hematite (Fe2O3)
functional: r²SCAN+U
largest altermagnetic splitting: 0.42 eV
lead of the best altermagnetic order over the best other: 69.9 meV per magnetic atom

monoclinic O6Sr2TaYb in P2_1/c, No. 14
functional: r²SCAN
largest altermagnetic splitting: 0.15 eV
mean altermagnetic splitting: 0.018 eV
lead of the best altermagnetic order over the best other: -0.1 meV per magnetic atom